| formula | symmetry | theory | cell volume per atom [Å3/atom] |
|---|---|---|---|
| KRbPdH₂ | Cmcm | r2SCAN | 22.2 |
| TaW₄Ru | P4mm | revTPSS | 15.6 |